Simulation summary

1. In2GaP2As (space group I-4m2): PET-OMAD-S (machine-learned potential) lowest optical phonon frequency at Γ (imaginary shown as negative) 52.84 cm⁻¹, mean linear expansion coefficient α at 300 K 5.054 ppm/K, macroscopic Grüneisen parameter at 300 K 0.629, isobaric heat capacity at 300 K 137.70 J/(mol K), absolute entropy at 298.15 K 198.60 J/(mol K)
2. HfSiC2 (space group P3m1): PBEsol lowest optical phonon frequency at Γ (imaginary shown as negative) 160.9 cm⁻¹, mean linear expansion coefficient α at 300 K 2.830 ppm/K, α_⊥c(300 K) 5.535 ppm/K, linear thermal expansion coefficient parallel to the c axis at 300 K -2.579 ppm/K, macroscopic Grüneisen parameter at 300 K 0.670, isobaric heat capacity at 300 K 68.32 J/(mol K)